At the r2SCAN meta-GGA level, cubic Rh7Y4Si6 (Im-3m) shows a V_zz at the Y nucleus of 12.6 ×10²¹ V/m², an asymmetry parameter of the electric field gradient at Y of 0.00, a V_zz at the Si nucleus of 2.20 ×10²¹ V/m² and an asymmetry parameter of the electric field gradient at Si of 0.00.

At the GGA-PBEsol level, orthorhombic Co5WNb2 (Imm2) (at the lattice parameters of Nb2WMo5) shows a magnetic moment per atom of 0.66 Bohr magnetons per atom.

According to r2SCAN+rVV10, RbAcSn2Cl8 (P-1) has an E_f of -1.93 eV atom⁻¹.

According to r2SCAN meta-GGA, ScTi3Zn4 (P4/mmm) has a highest spin moment in any atom-centred sphere of 1.03 μB.